PET-OMAD-S (machine-learned potential) run on Pb4Sn4S4TeSe3 in I4/mmm finished: unit-cell volume = 855.6 Å³, number of atoms in the cell = 32, volume per atom = 26.74 Å³
r2SCAN+U run on Mn2F5 in C2 finished: unit cell volume = 348.9 Å³, number of formula units Z = 4
rev-vdW-DF2 run on C₄Cl₃CoO₄Si in R3, no. 146 finished: cell volume (hexagonal axes) = 742.6 Å³, number of formula units Z = 3
SevenNet-l3i5+D3(BJ) (machine-learned potential) run on Sr2HfTiO6 in Pmm2 finished: unit cell volume = 131.4 Å³, number of atoms in the cell = 10, volume per atom = 13.14 Å³